We ran PBEsol on Mg<sub>2</sub>CdZn<sub>3</sub>S<sub>6</sub> (magnesium cadmium zinc sulfide) in P3m1 and found that its unit cell volume (Z = 1) is 203.7 Å³.
We ran r2SCAN on TaCuBa2Te5 in C2/m, no. 12 and found that its unit cell volume is 4946 Å³, its number of formula units Z is 16 and its volume per atom is 34.35 Å³.
When the Ti-W-Ru compound Ti<sub>2</sub>W<sub>2</sub>Ru in I4/mmm is calculated with PBEsol, the unit cell volume is 150.0 Å³ and the number of formula units Z is 2.
When the Fe-Co-Ni compound Fe<sub>5</sub>Co<sub>2</sub>Ni in I4/mmm is calculated with PBEsol, the unit cell volume (Z = 2) is 176.4 Å³ and the volume per atom is 11.02 Å³.
When Ge<sub>6</sub>TeS<sub>5</sub> in Cm is calculated with PBEsol, the unit cell volume (Z = 2) is 494.8 Å³.
We ran LDA on Mo and found that its unit cell volume is 30.00 Å³ and its number of atoms in the cell is 2.
When the Ta-Cr-Fe compound Ta<sub>2</sub>Cr<sub>3</sub>Fe in R-3m is calculated with PBEsol, the unit cell volume (hexagonal axes) is 236.9 Å³ and the number of formula units Z is 3.
We ran r2SCAN on LiBa2Sn in Pnma and found that its unit cell volume is 599.2 Å³ and its number of atoms in the cell is 16.
When Cd<sub>2</sub>SnO<sub>4</sub> (cadmium tin oxide) in Pbam is calculated with r2SCAN, the unit cell volume (14 atoms) is 177.5 Å³ and the volume per atom is 12.68 Å³.
When BiLaO3 in R3c is calculated with MACE-MPA-0 (machine-learned potential), the unit cell volume (hexagonal axes, 30 atoms) is 533.7 Å³.
We ran PBEsol on ordered CdS<sub>0.5</sub>Te<sub>0.5</sub> in R3m and found that its unit cell volume (hexagonal axes, 12 atoms) is 351.5 Å³.
When Rb<sub>2</sub>PdF<sub>6</sub> (rubidium palladium fluoride) in P-3m1 is calculated with BLYP, the unit cell volume (Z = 1) is 163.8 Å³.
When RbLiCl<sub>2</sub> (rubidium lithium chloride) in Cmcm is calculated with HSE06, the unit cell volume is 436.7 Å³, the number of formula units Z is 4 and the volume per atom is 27.29 Å³.
We ran r2SCAN on wurtzite GaAs in P6<sub>3</sub>mc and found that its unit cell volume is 91.01 Å³ and its number of formula units Z is 2.
When the Ti-Ni-Al compound TiNi<sub>3</sub>Al<sub>4</sub> in I4/mmm is calculated with r2SCAN, the unit cell volume is 208.0 Å³ and the number of atoms in the cell is 16.
When Cd<sub>5</sub>SSe<sub>3</sub>Te in R3m is calculated with LDA, the unit cell volume (hexagonal axes) is 834.4 Å³, the number of formula units Z is 3 and the volume per atom is 27.81 Å³.
When Ag8Au2Te5Br30 in P-1 is calculated with r2SCAN, the unit cell volume is 1446 Å³ and the number of formula units Z is 1.
When Ba<sub>2</sub>Na<sub>2</sub>CS in P-6m2 is calculated with PBEsol, the unit cell volume is 147.4 Å³ and the number of atoms in the cell is 6.
We ran PBE on WGeSiS<sub>6</sub> in P2 (remark: doubtful) and found that its unit cell volume (Z = 1) is 296.8 Å³.
When Cs<sub>2</sub>Rb<sub>2</sub>TlBr<sub>5</sub> (cesium rubidium thallium bromide) in C2 is calculated with HSE06, the unit cell volume is 893.4 Å³, the number of formula units Z is 2 and the volume per atom is 44.67 Å³.
We ran r2SCAN on the Cr-Ru-Pb compound CrRu<sub>2</sub>Pb in R-3m and found that its unit cell volume (hexagonal axes, Z = 3) is 186.6 Å³.
We ran r2SCAN on Li<sub>5</sub>Sr<sub>4</sub>Mg<sub>11</sub>P<sub>4</sub> (lithium strontium magnesium phosphide) in P4/nmm and found that its unit cell volume (Z = 2) is 1063 Å³.
When InGa<sub>4</sub>As<sub>2</sub>P<sub>3</sub> in P1 is calculated with PBEsol, the unit cell volume is 220.6 Å³ and the number of formula units Z is 1.
We ran PBEsol on chalcopyrite MgSiP2 in I-42d and found that its unit cell volume is 331.4 Å³ and its number of atoms in the cell is 16.
We ran MACE-MPA-0 (machine-learned potential) on Bi3SbPO4Cl in P1 and found that its unit cell volume is 200.8 Å³ and its number of atoms in the cell is 10.
When Ca<sub>3</sub>PCl<sub>3</sub> perovskite is calculated with PET-MAD-S 1.6 (machine-learned potential), the unit cell volume is 183.8 Å³ and the number of atoms in the cell is 7.
We ran r2SCAN on LuB<sub>3</sub>O<sub>6</sub> in P2<sub>1</sub> and found that its unit cell volume is 165.4 Å³ and its number of atoms in the cell is 20.
When Na<sub>3</sub>Y<sub>4</sub>AgSe<sub>4</sub>S<sub>4</sub> in C2/m is calculated with r2SCAN, the unit cell volume is 763.8 Å³ and the number of atoms in the cell is 32.
When the Ca-Zn-Bi compound CaZn<sub>2</sub>Bi<sub>2</sub> in P-3m1 is calculated with PET-OMat-S (machine-learned potential), the unit cell volume is 142.6 Å³ and the number of formula units Z is 1.
We ran r2SCAN-L on the Rh-Ga compound RhGa<sub>3</sub> in P4<sub>2</sub>/mnm and found that its unit cell volume is 288.0 Å³, its number of formula units Z is 4 and its volume per atom is 18.00 Å³.
We ran r2SCAN on Pb<sub>2</sub>Ti<sub>2</sub>O<sub>5</sub> (lead titanium oxide) in P4/mmm and found that its unit cell volume (Z = 1) is 125.1 Å³.
When NaI in Fm-3m is calculated with PBE, the unit cell volume is 277.8 Å³ and the number of formula units Z is 4.